Simulation summary

According to r²SCAN, Na$_3$La$_9$O$_3$(BO$_3$)$_8$ [P-62m, hexagonal] (at T = 300 K) has a lattice thermal conductivity along the a axis within a single 100 nm grain of 1.8 W m⁻¹ K⁻¹, an intragranular κ$_{lat}$ along the b axis (grain size 100 nm) of 1.8 W m⁻¹ K⁻¹ and a c-axis κ$_{ph}$ within one 100 nm crystallite of 1.6 W m⁻¹ K⁻¹.

At the r²SCAN level, Tm$_3$Os [Pnma, orthorhombic] shows a minimum Tm–Os interatomic distance of 2.69 Å.

At the r²SCAN level, Mg$_6$ZrO$_8$ [Fm-3m, cubic] (at T = 300 K) shows a frequency below which phonons contribute 50% of κ$_L$ of 98 cm^-1 and a frequency below which phonons contribute 90% of κ$_L$ of 236 cm^-1.

At the AK13 level, ScAl3N4 [R3m] (-2.25% biaxial strain in the (11-20) plane, other dimensions held) (remark: doubtful) shows a hole eff. mass (directional harmonic avg.) of 3.477 m0.

According to r2SCAN + spin-orbit coupling, ice XI (water) has a VB spin splitting of 1 meV and a magnitude of the conduction-band spin splitting of 0.00 meV.

At the r2SCAN+U level, orthorhombic nickel arsenate shows a hole effective mass along [100] of 1.4 m0, a hole effective mass along the b axis of 2.7 m0 and a m$_h$* (∥ c) of 8.9 m0.

At the rVV10 level, Ni$_4$TeS$_3$ [Pm, monoclinic] (uniaxially strained by -0.75% along [100]) shows a calculated bandgap of 0.00 eV.

At the r²SCAN level, Sr2Cu3SnGe4 [P-4m2] shows a reflectance dip wavelength of 540 nm and a reflectance at the dip minimum of 49 %.

According to r²SCAN, Sr2Zn4AlGe3 [P-4m2] has a resistivity–mean free path product along the worst axis of 163 ×10⁻¹⁶ Ω m².

At the r2SCAN+rVV10 shifted to the HSE06 gap level, Cd$_2$GeCl$_6$ [P-31m, trigonal] shows a long-wavelength refractive index of 1.98, an ε$_{inf}$ of 3.92, a n at 589 nm of 2.04, an optical birefringence (λ → ∞) of 0.068, a refractive-index anisotropy at 589 nm of 0.075 and an Abbe number V$_d$ of 24.

According to r2SCAN+rVV10, Rb2AgLuCl6 [Fm-3m] has a minimum Lu–Cl interatomic distance of 2.56 Å, a minimum Ag–Cl interatomic distance of 2.67 Å and a minimum Rb–Cl interatomic distance of 3.70 Å.

According to r2SCANh, CuZn7Al7GeP8S8 [Cm] has an average volume per atom of 19.8 Å3/atom.

At the r2SCAN+rVV10 with HSE06 band edges level, S at the Se position (S$_{\mathrm{Se}}$) in 2H-tungsten diselenide (at the chemical potential limit most favorable to the defect) shows a formation energy for E$_F$ in the middle of the band gap of 0.04 eV.

According to PET-OMAD-S (machine-learned potential), In$_3$Sc$_2$N$_5$ [C2/m, monoclinic] (uniaxially strained by +1% along [001]) has an E(ε) − E(0) of 1.115 meV per atom and a uniaxial tensile stress (negative in compression) of 3.001 GPa.

According to r²SCAN, vanadium dioxyfluoride [Cc, monoclinic] (at T = 600 K) has a median group speed of heat-carrying modes in the direction of poorest heat conduction of 2.2 km/s and a median lifetime of phonons carrying heat along the worst-conducting direction of 0.65 ps.

At the r2SCAN+rVV10 level, NpTe$_2$ [P4/nmm, tetragonal] (remark: One compound that might be among its lowest competing phases, Np3Te5 (structure by analogy, space group Pnma, with 32 atoms in its primitive cell), went uncalculated, so the energy above the hull may be too low) shows an energy above the convex hull of 0.0 meV per atom.